First-principles data

Compound & Space group & Method & Result \\
\hline
MgZn$_{5}$O$_{6}$ & P31m & PBE & unit cell volume (12 atoms) 148.4 Å³ \\
Zn$_{5}$SeTe$_{4}$ & R3m & Stillinger-Weber (force field) & volume of the unit cell (hexagonal axes) 815.9 Å³; number of formula units Z 3; volume per atom 27.20 Å³ \\